DFT results

| Crystal | Symmetry | Functional | Remark | Result |
|---|---|---|---|---|
| MnSbF8 | C2/c | r2SCAN+U+rVV10 | the magnetic order is undecided | net moment 0.00 μB/formula unit |
| Cs2PbBiAs | C2/m | DFT (r2SCAN) | - | magnetic moment 0.00 μB per formula unit |
| MgV4O10 | P-1 | r2SCAN+U | - | total magnetic moment per formula unit 2.00 μB |
| LiTiO2 | Fddd | r2SCAN+U | - | total spin moment 0.00 μB/formula unit |
| LaRu2 | P63/mmc | DFT-PBE | - | total magnetic moment per formula unit 0.00 μB |
| In2Te3 | P63mc | optB86b-vdW | - | total magnetic moment 0.00 μB per formula unit |
| YbAsO4 | I41/amd | DFT (r2SCAN) | - | net magnetic moment per formula unit 0.00 μB |
| Sc3Ag3VSe8 | R-3m | DFT (r2SCAN) | another spin order may be lower | net moment 1.36 μB/formula unit |